DFT-r2SCAN predicts that CaMgMn2O4 (Pmn21) has a highest longitudinal piezoelectric stress constant of 1.37 C/m², a piezoelectric charge coefficient d$_{33}$ along the direction of its maximum of 30.9 pC/N, a max. piezoelectric shear coefficient d$_{shear}$ of 38.8 pC/N, a d$_h$ of 2.9 pC/N, a minimum principal piezoelectric strain coefficient for a field along the polar axis of -16.9 pC/N and a max. clamped-film piezoelectric constant e31,f of 1.69 C/m².
DFT-PBEsol predicts that NaMgPO$_4$ (P6$_3$) has a highest longitudinal piezoelectric stress constant of 0.28 C/m², a piezoelectric charge coefficient d$_{33}$ along the direction of its maximum of 6.5 pC/N, a maximum longitudinal piezoelectric voltage coefficient of 107.1 mV m/N, a max. piezoelectric shear coefficient d$_{shear}$ of 9.1 pC/N, a d$_h$ of 1.0 pC/N and a maximum thickness-mode coupling k_t² for longitudinal bulk acoustic waves of 2.4 %.